cubic SrRuO3 (Pm-3m) by WC (remark: doubtful) -> conventional cell volume (5 atoms) 60.59 Å³, volume per atom 12.12 Å³
6H-ZnS by PBEsol -> conventional cell volume 230.9 Å³, number of atoms in the cell 12